| compound | symmetry | theory | remark | unit cell volume (hexagonal axes, 30 atoms) [Å³] |
|---|---|---|---|---|
| TaV2MoS6 | R3 | DFT (PBE) | not the ground state | 510.7 |